Computed values

Cd3STe2 (Imm2), under biaxial strain of -2% in the (001) plane; hybrid DFT (HSE06); theoretical band gap 1.32 eV
AlInCd3S6 (R3m), at the lattice parameters of Zn3InAlS6; rVV10; theoretical band gap 0.00 eV
Th3P4-type Nd3Te4; r2SCAN, corrected for spin-orbit coupling (remark: 4f levels left out); theoretical band gap 0.00 eV
VN2F4 (P2/m); hybrid DFT (HSE06); theoretical band gap 4.05 eV
Ni3PtCr (C2/m), (100) slab, 12.7-Å-thick slab; HISS; theoretical band gap 0.00 eV
Co6CrV (P-6m2); HISS; theoretical band gap 0.00 eV
CrAlF6 (P-31c); hybrid DFT (HSE06); theoretical band gap 5.93 eV
Mn2TbBaO6 (P2_1/c); hybrid DFT (HSE06) (remark: 4f levels left out); theoretical band gap 0.00 eV
SnCs2As2 (Ibam); hybrid DFT (HSE06); theoretical band gap 1.68 eV
AuAgEu2As2 (P-6m2), +3% [1-100] uniaxial strain; hybrid DFT (HSE06); theoretical band gap 0.00 eV
cubic perovskite SrSiO3; hybrid DFT (HSE06); theoretical band gap 4.64 eV
InHoTe2 (R-3m); r2SCAN+rVV10 (remark: 4f levels left out); theoretical band gap 0.00 eV
Hf2Co2In, (100) film, about 7 Å thick (on the ordered crystal's own axes), with Ir for the outermost Co; HSEsol; theoretical band gap 0.00 eV
Co2SbAsS2 (P2_1); hybrid DFT (HSE06); theoretical band gap 1.48 eV
TaZrCo4Si4 (Cmmm), under biaxial strain of +1.6% in the (001) plane; r2SCAN+SOC; theoretical band gap 0.00 eV
PdUSe6 (P-1); r2SCAN+rVV10; theoretical band gap 0.00 eV